Simulation summary

Crystal  Symmetry  Theory  Result
Mo3Te4  R-3  PET-OMat-S (machine-learned potential)  cell volume V (hexagonal axes) 1096 Å³; number of formula units Z 6; volume per atom 26.08 Å³
TiSi5C6  P31m  PET-OMat-S (machine-learned potential)  volume of the unit cell 131.4 Å³; number of atoms in the cell 12; volume per atom 10.95 Å³
chromium(II) orthosilicate (Cr2SiO4)  Fddd  PBE0  unit cell volume (Z = 8) 622.7 Å³
MgMn4Ge3  Amm2  r²SCAN  cell volume V (160 atoms) 2723 Å³; volume per atom 17.02 Å³